crystal; space group; theory; result
SrNiF5; C2/c; r2SCAN+U; electron effective mass along the b axis 2.8 m0
HgUBr6; P-1; r2SCAN+U; "electron effective mass at 19° from the b axis 21 m0; CB effective mass me* at 13° from the a* direction 25 m0; me* at 23° from the ab-plane normal 26 m0"
SnCsBrF2; Cm; r2SCAN+rVV10; "electron effective mass along a direction 17° from [100] 0.49 m0; electron effective mass along the b axis 0.60 m0; me* at 17° from the ab-plane normal 1.4 m0"
Nb2BaLiO6F; I-4m2; DFT (r2SCAN); ab-plane effective electron mass 0.38 m0
Ga3CuAs2Te2; P-4m2; r2SCAN+rVV10; "ab-plane effective electron mass 0.093 m0; me* along c 0.11 m0"
InBi3O7; C2221; DFT (r2SCAN); "a-axis electron effective mass 0.75 m0; me* along c 2.1 m0; electron effective mass along the b axis 5.4 m0"
C8H9I3O2Te; P-1; r2SCAN+rVV10; "effective electron mass at 18° to the c direction 0.70 m0; electron effective mass at 15° from the normal to the ac plane 3.6 m0; electron effective mass along a direction 22° from [100] 20 m0"
K2HAsO4·6H2O; Cc; DFT (r2SCAN); "[10−1]-direction electron mass 0.56 m0; electron mass transverse to that direction 0.58 m0"
Na8GeO6; P63cm; DFT (r2SCAN); "ab-plane effective electron mass 0.41 m0; me* along c 0.40 m0"
moganite-type aluminum phosphate; P2/c; DFT (r2SCAN); "electron effective mass along a direction 11° from [100] 0.51 m0; electron mass transverse to that direction 0.52 m0"
BaCd(SeO3)2; Pnma; DFT (r2SCAN); "electron effective mass along the b axis 1.4 m0; me* along c 2.8 m0; a-axis electron effective mass 3.2 m0"
C4H7O2N; P21; r2SCAN+rVV10; "effective electron mass at 4° to the c direction 1.1 m0; electron effective mass along the b axis 1.6 m0; CB effective mass me* at 4° from the a* direction 6.2 m0"
Tb2O2Te (terbium oxytelluride); I4/mmm; DFT (r2SCAN); ab-plane effective electron mass 1.3 m0
PuBi2Li3S6; C2/m; DFT (r2SCAN); "electron effective mass along the b axis 5.2 m0; electron effective mass along a direction 4° from [100] 6.5 m0; me* at 4° from the ab-plane normal 28 m0"
PdN2F3; C2/m; r2SCAN+rVV10; "electron effective mass along the b axis 1.2 m0; me* at 3° from the ab-plane normal 16 m0; electron effective mass along a direction 3° from [100] 39 m0"
GaBiO2S; P4mm; DFT (r2SCAN); "ab-plane effective electron mass 0.30 m0; me* along c 0.37 m0"
LaYCu2O4; P-3m1; DFT (r2SCAN); "ab-plane effective electron mass 0.81 m0; me* along c 1.5 m0"
NaTiI4; P2/m; r2SCAN+U+rVV10; "electron effective mass along the b axis 6.8 m0; me* at 10° from [101] 9.8 m0; me* at 16° from [10−1] 19 m0"
CrF5; Pnma; r2SCAN+U+rVV10; electron effective mass along the b axis 40 m0
TiBa3O5; I4/mcm; DFT (r2SCAN); "ab-plane effective electron mass 1.8 m0; me* along c 1.1 m0"
NaInGeS3; P21/m; r2SCAN+rVV10; "electron effective mass along the b axis 0.20 m0; effective electron mass at 10° to the c direction 0.50 m0; CB effective mass me* at 10° from the a* direction 4.1 m0"
CsNd(SeO3)2; C2/c; DFT (r2SCAN); "CB effective mass me* at 16° from the a* direction 0.94 m0; effective electron mass at 16° to the c direction 4.0 m0; electron effective mass along the b axis 5.5 m0"
Rb4AgAuAs2; C2/m; r2SCAN+rVV10; "me* at 4° from the ab-plane normal 0.21 m0; electron effective mass along the b axis 0.59 m0; electron effective mass along a direction 4° from [100] 0.88 m0"
C13H12ClN3O4; C2/c; r2SCAN+rVV10; me* along c 3.6 m0
PdBi14Br16; P-1; r2SCAN+rVV10; "effective electron mass at 3° to the c direction 0.99 m0; electron effective mass at 10° from the normal to the ac plane 6.3 m0; CB effective mass me* at 3° from the a* direction 13 m0"
Pb(N3)Cl; P21/m; DFT (r2SCAN); "electron effective mass along a direction 4° from [100] 0.37 m0; electron effective mass along the b axis 1.5 m0; me* at 4° from the ab-plane normal 2.6 m0"
PuBiK2S4; P2/m; r2SCAN+rVV10; "[101]-direction electron mass 10 m0; electron effective mass along the b axis 28 m0"
K6WP4; P63mc; r2SCAN+rVV10; "ab-plane effective electron mass 2.4 m0; me* along c 3.0 m0"
TiIn2NaBr6; P-1; r2SCAN+U+rVV10; "effective electron mass at 13° to the c direction 2.8 m0; me* at 20° from [101] 4.9 m0"
MnCr3P4O16; Pm; r2SCAN+U; "electron effective mass along the b axis 1.3 m0; a-axis electron effective mass 14 m0"
C2H7ClN4S; P21/c; r2SCAN+rVV10; "me* at 4° from the ab-plane normal 3.5 m0; electron effective mass along the b axis 6.0 m0; electron effective mass along a direction 4° from [100] 17 m0"
Co5Te4O12Cl2; C2/c; r2SCAN+U+rVV10; "electron effective mass along the b axis 7.1 m0; me* at 9° from [101] 23 m0; me* at 3° from [10−1] 36 m0"